Computed values

crystal & space group & theory & result \\
\hline
WC-type RuB & - & r²SCAN & softest optical mode frequency at q = 0 (negative if unstable) 534.3 cm-1; average linear thermal expansion coefficient at room temperature 5.117 ppm/K; linear thermal expansivity normal to the c-axis at room temperature 5.269 ppm/K; linear thermal expansion coefficient parallel to the c axis at room temperature 4.813 ppm/K; overall Grueneisen parameter (T = 300 K) 1.613; C$_{p}$ at room temperature 37.52 J/(mol K) \\
Sr$_{2}$CoScPO$_{3}$ & P4/nmm, #129 & r²SCAN & vibrational entropy S$_{vib}$ at T = 50 K 16.0 J/(mol K); vibrational entropy S$_{vib}$ at T = 100 K 57.6 J/(mol K); vibrational entropy S$_{vib}$ at T = 200 K 139.2 J/(mol K); vibrational entropy S$_{vib}$ at T = 298 K 201.6 J/(mol K); vibrational entropy S$_{vib}$ at T = 600 K 328.8 J/(mol K); vibrational entropy S$_{vib}$ at T = 1000 K 427.2 J/(mol K) \\
Y6GaBi2 & P-62m & r2SCAN+rVV10 & energy above the convex hull 0.0 meV/atom; E$_{coh}$ per atom 4.54 eV per atom; N(E$_{F}$) 0.72 per eV per atom; bare electronic specific heat coefficient γ 15.30 mJ/(mol K²); D$_{calc}$ 6.60 g cm⁻³; formation energy per atom including spin-orbit coupling -0.724 eV per atom \\
Ti2WAl2Ga & C2/m & PBEsol+DMFT & γ 11.520 mJ/(mol K²) \\